First-principles data

Q: What does PET-OMAD-S (machine-learned potential) give for BeMg3S2Se2 in R3m?
A: The cell volume (hexagonal axes, 24 atoms) is 527.4 Å³ and the volume per atom is 21.98 Å³.

Task: estimate the DFT (r2SCAN) result for PbZnF6 in R-3.
Answer: volume of the conventional unit cell (hexagonal axes, 24 atoms) 331.4 Å³

Q: What does r2SCAN+D3(BJ)-ATM give for Sr2ZnNBi in P21/m?
A: The volume of the unit cell is 254.8 Å³ and the number of formula units Z is 2.

Task: estimate the HISS result for TiOs2Pb in Fm-3m.
Answer: unit cell volume (Z = 4) 253.1 Å³

Q: What does DFT (r2SCAN) give for GeSi3 in Pmmn?
A: The conventional cell volume is 165.8 Å³ and the number of formula units Z is 2.

Task: estimate the r2SCAN+D4 result for In2SeS in R3m.
Answer: unit cell volume (hexagonal axes) 676.2 Å³ and number of formula units Z 6

Q: What does DFT (PBEsol) give for Cd5SnS5Te in P3m1?
A: The unit cell volume is 262.8 Å³, the number of formula units Z is 1 and the volume per atom is 21.90 Å³.

Task: estimate the DFT (r2SCAN) result for Nb3C2 in P-3m1.
Answer: volume of the unit cell 65.42 Å³ and number of formula units Z 1

Task: estimate the DFT (r2SCAN) result for YTcN3 in R3c.
Answer: unit-cell volume (hexagonal axes) 359.1 Å³ and number of atoms in the cell 30

Q: What does DFT (r2SCAN) give for SrMnHf2N4 in Cmcm?
A: The volume of the unit cell is 417.9 Å³, the number of formula units Z is 4 and the volume per atom is 13.06 Å³.

Q: What does r2SCAN+rVV10 give for NaMoRe2O6 in P-1?
A: The unit cell volume is 496.8 Å³ and the number of formula units Z is 4.

Task: estimate the PET-OMAD-S (machine-learned potential) result for Zr2Ta2Pt in I4/mmm.
Answer: volume of the conventional unit cell (10 atoms) 185.3 Å³ and volume per atom 18.53 Å³

Q: What does DFT (r2SCAN) give for PbTa7O19 in P-6c2?
A: The unit cell volume (Z = 2) is 676.1 Å³ and the volume per atom is 12.52 Å³.

Task: estimate the LAK result for 3C-aluminum nitride.
Answer: unit cell volume (8 atoms) 84.08 Å³

Q: What does DFT (r2SCAN) give for GaSiP in R3m?
A: The conventional cell volume (hexagonal axes, Z = 6) is 364.0 Å³.

Q: What does DFT (LDA) give for MgGa2P2 in R-3m?
A: The unit cell volume (hexagonal axes) is 279.0 Å³, the number of formula units Z is 3 and the volume per atom is 18.60 Å³.